DFT results

C₂₈H₃₀N₄O₂S₂ (P1̄) was studied in r2SCAN+rVV10, where its formation energy equals -0.11 eV per atom.

Within DFT-r2SCAN, Bi₂MgPd₂Zr (I4̄2d) is found to have a states at the Fermi level of 0.010 per eV per atom.

Within r2SCAN+rVV10, C₁₂H₁₁Br₂NO₄ (P1̄) is found to have an energy above hull of 272 meV/atom, a cohesive energy of 4.85 eV/atom and a density of 2.00 g/cm³.

BaAg2Sb2 (I4/mmm) was studied in r2SCAN+rVV10, where its formation energy equals -0.55 eV per atom.

The Si_Sc defect in cubic scandium sesquioxide (Ia3̄) was studied in DFT-HSE06 (remark: shallow levels aren't counted), where its highest stable charge equals 1 e and its lowest stable charge equals -1 e.

Ta₆TiW₅ (Immm) was studied in DFT-r2SCAN, where its volume equals 16.9 Å³ per atom.

Ba₆HfS₁₄Zn₆ (I4/mcm) was studied in DFT-r2SCAN, where its electron effective mass equals 1.50 electron masses.

Within DFT-r2SCAN, NaCa3PtO6 (R-3c) is found to have a plasma frequency of 1.02 eV, a rms Fermi velocity of 1.34 ×10⁵ m/s, a resistivity times mean free path of 69.0 ×10⁻¹⁶ Ω m², a lowest plasma frequency of 0.91 eV, a highest plasma frequency of 1.07 eV and a resistivity times mean free path along best axis of 61.4 ×10⁻¹⁶ Ω m².

Within DFT-r2SCAN, Ge₃Mn₂RuSc₃ (Amm2) is found to have a density of 6.11 g/cm³.

Within r2SCAN+rVV10, CaCdCl₆Rb₂ (Fm3̄m) is found to have an electron effective mass of 0.44 electron masses.

Within DFT-HSE06, Bi₂CuKS₄ (Cmc2₁) is found to have a calculated band gap of 1.42 eV.

F₆Mn₃O (P1) was studied in r2SCAN+U, where its electron density of states mass equals 6.9 m_e, its effective density of conduction states at 300 K equals 4.6e+20 per cm³, its distance to the next conduction band of its spin equals 0.08 eV, its distance to the conduction bottom of the other spin equals 2.49 eV, its hole mass equals 9.0 m_e and its hole density of states mass equals 4.4 m_e.

Within r2SCAN+rVV10, Br₆LiU (C2/c) is found to have a sizes of spin moments (with spin-orbit coupling, U) of 1.10 μB.

ordered Mg₀.₅Zn₀.₅Se (R3m) (300 K) was studied in r2SCAN+rVV10, where its lattice thermal conductivity (a) equals 14 W/(m K), its lattice thermal conductivity (b) equals 14 W/(m K) and its lattice thermal conductivity (c) equals 12 W/(m K).

P3̄m1 SrMg₂Sb₂(0001) covered by P6₃22 Ni₃N(0001) was studied in r2SCAN+rVV10 (remark: this method failed a lab check: work of separation), where its work of separation equals 2.21 J/m².

TaRhPdPt (I-4m2) was studied in DFT-r2SCAN, where its permittivity at 633 nm (ε1) equals 11 and its permittivity at 633 nm (ε2) equals 21.

Within PET-OMat-S+D3(BJ) (machine-learned potential), GaAlS2Se (Cm) is found to have a bulk modulus of 35 GPa.

FeTi4(PO4)6 (P-1) was studied in r2SCAN+U, where its field gradient Vzz (Fe) equals 21.8 ×10²¹ V/m² and its field gradient's asymmetry (Fe) equals 0.33.

Within DFT-r2SCAN, GaRu₆V₅ (Cmmm) is found to have a formation energy of -0.39 eV per atom.

Within DFT-r2SCAN, La₃Rh₄Si₄ (I4̄3m) is found to have a reflectance (450 nm) of 48 %, a reflectance (550 nm) of 43 %, a reflectance (633 nm) of 52 % and a reflectance (650 nm) of 53 %.

Ag2HgGeTe4 (I-42m) was studied in DFT-PBEsol, where its lowest optical phonon at the zone centre (negative if imaginary) equals 23.07 cm⁻¹.

Within r2SCAN+rVV10, the (001) face of Ge₃₀Sb₇ (P2/m) is found to have a surface energy of 0.61 J/m².

half-Heusler BiNiY (F4̄3m) (temperature: 300) was studied in DFT-r2SCAN, where its lattice thermal conductivity in its best direction at 300 K by the Boltzmann equation in r2SCAN equals 7.40 W/(m K), its mean lattice thermal conductivity with one isotope of each element at 300 K by the Boltzmann equation in r2SCAN equals 7.46 W/(m K), its share of the heat-carrying phonons' scattering that is by four-phonon collisions at 300 K by the Boltzmann equation in r2SCAN equals 5.7 %, its free path beyond which half of the heat is carried at 300 K by the Boltzmann equation in r2SCAN equals 33.1 nm, its lattice thermal conductivity along a at 300 K by the Boltzmann equation in r2SCAN equals 7.40 W/(m K) and its lattice thermal conductivity along b at 300 K by the Boltzmann equation in r2SCAN equals 7.40 W/(m K).

Within DFT-r2SCAN, Ho3Cu4Si4 (Immm) is found to have a resistivity times mean free path along worst axis of 49.1 ×10⁻¹⁶ Ω m².